DFT results

BaLaO2I (P21/m) by r²SCAN+rVV10 → unsigned quadrupole coupling constant (QCC) of La 76.0 MHz, highest nuclear quadrupole resonance frequency of lanthanum 16.3 MHz, Vzz at the I nucleus 3.93 ×10²¹ V/m², iodine electric field gradient (EFG) asymmetry parameter 0.94, unsigned quadrupole coupling constant (QCC) of I 65.4 MHz, highest nuclear quadrupole resonance frequency of iodine 17.5 MHz
MoS₂ (molybdenum(IV) sulfide) (R3m), using the MoSe₂ cell parameters by evGW0@r²SCAN → calculated electronic band gap 1.03 eV
GeV2O6 (P-1), at 300 K by r²SCAN+U → lattice thermal conductivity κL in the a direction 22 W/mK, lattice thermal conductivity along [010] 9.0 W/mK, lattice part of the thermal conductivity along c 11 W/mK
Ba₂NiRuTe₆ (P1) by the learned potential PET-OMATPES, at its own relaxed structure and not DFT's → MLIP-relaxed volume 30.91 Å3/atom, formation energy ΔEf with structures relaxed and evaluated by a machine-learned interatomic potential -0.851 eV atom⁻¹, ΔE_MLIP vs. competing phases (all phases MLIP-relaxed) 224 meV/atom
Cs₂Sb₃O(PO₄)₃ (P1̄) by r2SCAN → electron effective mass at 12° from the a axis 2.1 m_0, effective mass of electrons (10° from the normal to the a–c plane) 4.2 m_0, electron effective mass along a direction 12° from the reciprocal axis c* 5.0 m_0
Hg₂TeO₃ (mercurous tellurite) (Pma2) by r2SCAN (remark: signs depend on the cell's orientation) → second harmonic generation (SHG) coefficient d33 12.9 pm/V, second harmonic generation (SHG) coefficient d32 2.57 pm/V, second harmonic generation (SHG) coefficient d31 1.79 pm/V
Co on amorphous ZrO2 by r2SCAN (remark: a learned potential made the glass; this method failed a lab check: effective work function on HfO₂) → metal gate effective work function 4.37 eV
CSe₂ (carbon diselenide) (C2/c) by LDA (remark: without LO-TO splitting) → maximum zone-center phonon frequency (no LO-TO splitting) 1229 cm^-1